1. GeAsH (P213): r²SCAN+rVV10 total spin moment 0.00 μB/formula unit
2. Ag₂MgLa (Fm3̄m): r2SCAN total spin moment 0.00 μB/formula unit
3. FeLa₂ScO₆ (R3̄): LDA (remark: not the ground state) total spin moment 5.0 μB/formula unit
4. Y₃KH₂F₈ (F4̄3m): HSE06 total spin moment 0.00 μB/formula unit